First-principles data

KNa<sub>2</sub>Ni<sub>3</sub>O<sub>6</sub> (C2/m, monoclinic) by r2SCAN+U -> unit cell volume 254.6 Å³, number of formula units Z 2
Ti<sub>3</sub>Tc<sub>2</sub>Sn (P4/mmm, tetragonal) by r2SCAN meta-GGA -> volume of the unit cell 96.60 Å³, number of formula units Z 1
alpha-quartz silica by SCAN+rVV10 -> unit cell volume (Z = 3) 110.7 Å³, volume per atom 12.31 Å³
potassium hexafluorozirconate (P-31m, trigonal) by r2SCAN+D3(BJ)-ATM -> unit cell volume (Z = 1) 161.5 Å³
IrGa2O6 (Pnnm) by r2SCAN meta-GGA -> unit cell volume (18 atoms) 192.6 Å³
brownmillerite-type Sr<sub>2</sub>MnAlO<sub>5</sub> by r2SCAN+U -> unit cell volume 471.2 Å³, number of atoms in the cell 36
CrMoF<sub>7</sub> (P-1, triclinic) by r2SCAN+U+rVV10 -> unit cell volume 672.8 Å³, number of formula units Z 6, volume per atom 12.46 Å³
InAl<sub>4</sub>P<sub>4</sub>As (I-4, tetragonal) by PBEsol+D3(BJ) -> unit cell volume 426.0 Å³, number of atoms in the cell 20, volume per atom 21.30 Å³
Y2Zn2In (P4/mbm) by DFT (PBEsol) -> volume of the unit cell (Z = 2) 219.2 Å³, volume per atom 21.92 Å³
antiperovskite rubidium auride oxide by r2SCAN+rVV10 -> cell volume V (Z = 1) 161.8 Å³
HfMoS2Te2 (P3m1) by DFT-LDA -> unit cell volume 131.2 Å³, number of atoms in the cell 6
Au2Ag2Ga (C2/c) by PET-MAD-S 1.6 (machine-learned potential) -> unit-cell volume (Z = 4) 345.9 Å³
Cu<sub>2</sub>TiN<sub>2</sub> (P-3m1, trigonal) by r2SCAN meta-GGA -> volume of the conventional unit cell 50.56 Å³, number of formula units Z 1
RbHg<sub>4</sub>P<sub>3</sub> (R-3m, rhombohedral) by MACE-MPA-0 (machine-learned potential) -> unit-cell volume (hexagonal axes) 653.0 Å³, number of formula units Z 3
La4AsPCl4 (C2/m) by rVV10 -> volume of the conventional unit cell (Z = 2) 585.2 Å³
Sr<sub>4</sub>As<sub>2</sub>O (I4/mmm, tetragonal) by DFT (PBEsol) -> cell volume V 373.7 Å³, number of formula units Z 2